Calculated properties

[DFT-HSE06] ScPSe2S2 (space group P-1): calculated lowest direct bandgap = 2.25 eV, calculated E_g (with SOC) = 2.23 eV
[DFT-HSE06] YbCl2 (ytterbium(II) chloride) (space group Pbca): calculated lowest direct bandgap = 3.53 eV, calculated E_g (with SOC) = 2.91 eV, calculated direct band gap with SOC = 2.91 eV
[DFT-HSE06] K2SiS3 (potassium metathiosilicate) (space group C2/m): calculated lowest direct bandgap = 3.87 eV, calculated E_g (with SOC) = 3.78 eV
[DFT-HSE06] COF2 (space group Cmcm): calculated lowest direct bandgap = 8.09 eV
[DFT-HSE06] PbHg3F8 (space group Pm-3m): calculated lowest direct bandgap = 3.81 eV, calculated E_g (with SOC) = 2.93 eV, calculated direct band gap with SOC = 3.76 eV
[r2SCANh] Cs2SnAs2 (space group Ibam): calculated lowest direct bandgap = 2.04 eV, calculated E_g (with SOC) = 1.76 eV, calculated density = 4.40 g/cm³, E_hull (compound itself excluded from the hull) = -61 meV atom⁻¹
[HSE06+D3] AsPO4 (space group Pnma): calculated lowest direct bandgap = 6.59 eV, calculated density = 3.78 g/cm³, E_hull (compound itself excluded from the hull) = -85 meV atom⁻¹
[DFT-HSE06] MgZnTi2O6 (space group R3): calculated lowest direct bandgap = 5.04 eV